1. Cu₆Tl₂Se₃S (Cm): r2SCAN+SOC (remark: doubtful: it includes the strain energy of another functional's geometry) mixing enthalpy with respect to C2/m TlCu₃Se₂ and C2/m TlCu₃S₂ 5.114 meV/atom